DFT results

DFT-r2SCAN predicts that Cu2 Gd1 O2 Pr1 S2 [P4mm, tetragonal] has a distance between the nearest gadolinium and oxygen atoms of 2.26 angstrom, a distance between the nearest praseodymium and oxygen atoms of 2.34 angstrom and a distance between the nearest copper and sulfur atoms of 2.38 angstrom.